When tetragonal Mn2 Pd1 V3 in P4/mmm, tetragonal is calculated with HSE, the unit cell volume is 74.13 Å³ and the number of formula units Z is 1. When tetragonal La3 Na5 O7 in I4̄m2, tetragonal is calculated with r²SCAN+rVV10, the unit cell volume is 481.5 Å³ and the number of formula units Z is 2.